Simulation summary

According to SCAN+rVV10, CuAl2-type Ta2Ni (I4/mcm, tetragonal) has a 589 nm reflectivity of 59.28 %, a n at 589 nm of 3.406, an extinction coefficient at 589 nm of 3.748, a n at 193 nm of 1.843 and an extinction coefficient at 193 nm of 2.509.

According to r2SCAN, Mg1 O3 V1 (Cmcm, orthorhombic) (-1% biaxial strain in the (010) plane) has a 589 nm reflectivity of 14.77 %, a n at 589 nm of 2.226, an extinction coefficient at 589 nm of 0.200, a n at 193 nm of 1.924 and an extinction coefficient at 193 nm of 0.939.

According to r²SCAN-L, VSn2TaTe7Se (Pm) (at 4 GPa) has a 589 nm reflectivity of 46.53 %, a n at 589 nm of 2.897, an extinction coefficient at 589 nm of 2.547, a n at 193 nm of 1.275 and an extinction coefficient at 193 nm of 2.182.

According to r2SCAN, Ti3NiPd2Ge2Si (Amm2) has a 589 nm reflectivity of 46.64 %, a n at 589 nm of 3.454, an extinction coefficient at 589 nm of 2.461, a n at 193 nm of 1.801 and an extinction coefficient at 193 nm of 2.119.

According to r2SCAN, Ge1 Mo1 V2 (Ama2, orthorhombic) (on the lattice of V2MoSi) has a 589 nm reflectivity of 60.38 %, a n at 589 nm of 4.399, an extinction coefficient at 589 nm of 3.906, a n at 193 nm of 1.723 and an extinction coefficient at 193 nm of 2.400.

At the N12 level, lead metastannate (PbSnO3) (Fd-3m, cubic) shows a 589 nm reflectivity of 17.37 %, a n at 589 nm of 2.261, an extinction coefficient at 589 nm of 0.558, a n at 193 nm of 2.043 and an extinction coefficient at 193 nm of 1.036.

According to PBEsol, USb2 (P4/nmm) (+1.5% uniaxial strain along [100]) has a 589 nm reflectivity of 54.27 %, a n at 589 nm of 3.509, an extinction coefficient at 589 nm of 3.219, a n at 193 nm of 1.298 and an extinction coefficient at 193 nm of 2.754.

At the r²SCAN+D3(BJ) level, silver(II) oxide (AgO) (C2/m, monoclinic) shows a 589 nm reflectivity of 37.21 %, a n at 589 nm of 1.993, an extinction coefficient at 589 nm of 1.933, a n at 193 nm of 1.407 and an extinction coefficient at 193 nm of 0.782.

According to rMGGAC, F2 O2 Te1 (P4/mmm, tetragonal) has a 589 nm reflectivity of 4.468 %, a n at 589 nm of 1.536, an extinction coefficient at 589 nm of 0.000, a n at 193 nm of 1.521 and an extinction coefficient at 193 nm of 0.136.

At the PBEsol level, Cu2 Mg1 Mn1 N1 (P4/mmm, tetragonal) shows a 589 nm reflectivity of 49.35 %, a n at 589 nm of 2.461, an extinction coefficient at 589 nm of 2.731, a n at 193 nm of 1.382 and an extinction coefficient at 193 nm of 1.771.

At the r2SCAN level, SrMg2Pd (Cmcm) (on the lattice of SrMg2Cu) shows a 589 nm reflectivity of 66.01 %, a n at 589 nm of 1.288, an extinction coefficient at 589 nm of 3.150, a n at 193 nm of 0.703 and an extinction coefficient at 193 nm of 1.119.

According to r2SCAN, Cr1 Hf1 Ir2 (P2/m, monoclinic) has a 589 nm reflectivity of 59.10 %, a n at 589 nm of 4.839, an extinction coefficient at 589 nm of 3.638, a n at 193 nm of 1.685 and an extinction coefficient at 193 nm of 2.437.

According to r²SCAN+rVV10, Al1 Bi2 La1 O6 (P4/mmm, tetragonal) has a 589 nm reflectivity of 40.16 %, a n at 589 nm of 3.943, an extinction coefficient at 589 nm of 1.387, a n at 193 nm of 0.549 and an extinction coefficient at 193 nm of 1.053.

According to r2SCAN, Cd1 Te2 Zn1 (Amm2, orthorhombic) has a 589 nm reflectivity of 35.48 %, a n at 589 nm of 3.855, an extinction coefficient at 589 nm of 0.571, a n at 193 nm of 1.367 and an extinction coefficient at 193 nm of 2.124.

At the TM level, cobalt monoboride (CoB) (Pnma, orthorhombic) shows a 589 nm reflectivity of 61.30 %, a n at 589 nm of 2.958, an extinction coefficient at 589 nm of 3.862, a n at 193 nm of 2.100 and an extinction coefficient at 193 nm of 1.966.

According to MS1, full-Heusler ScPd2Pb has a 589 nm reflectivity of 50.78 %, a n at 589 nm of 1.757, an extinction coefficient at 589 nm of 2.584, a n at 193 nm of 1.669 and an extinction coefficient at 193 nm of 2.424.